DFT results

With r2SCAN+rVV10, we obtain for monoclinic NbRbS6 (Cc) an energy above hull of 0.0 meV/atom, a cohesive energy of 4.10 eV/atom and a density of 3.07 g/cm³.
Calculations on orthorhombic CuYCaTeS2 (Cmcm) with r2SCAN shifted to the HSE06 gap yield a computed onset above band gap of 1.23 eV, an onset of direct absorption at 10 per μm of 3.11 eV, a direct absorption at 589 nm of 0.40 per μm and an efficiency of an ideal solar cell 0.5 μm thick by direct absorption of 11.9 %.
Calculations on Li2TlBi (Fm-3m) with r2SCAN+rVV10 yield a bulk modulus of 33 GPa.
Calculations on Cu2O(SO4) (C2/m) with r2SCAN shifted to the HSE06 gap yield a refractive index at long wavelengths of 1.86, an electronic permittivity of 3.44, a refractive index at 589 nm of 1.92, a birefringence at long wavelengths of 0.127, a birefringence at 589 nm of 0.144 and a Abbe number of 15. Measurements on it find a refractive index of 1.715 (dolerophanite, at 589 nm, least principal value).
Calculations on ZnCN2(110) [I-42d] deposited on PbTiO3(110) [Pm-3m] with r2SCAN+rVV10 with HSE06 band edges yield a valence offset (film less substrate) of 0.442 eV and a conduction offset (film less substrate) of 2.65 eV.
With HSE06, we obtain for monoclinic URh2Tl2S6 (C2/m) a computed band gap of 1.26 eV.
With r2SCAN+rVV10, we obtain for rhombohedral Ce3LaRb4Se8 (R-3m) an electron effective mass of 18.00 m_e.
With r2SCAN, we obtain for orthorhombic TiInMgS4 (Imma) (remark: has imaginary modes; without LO-TO splitting) a highest zone-center phonon of 368 cm-1.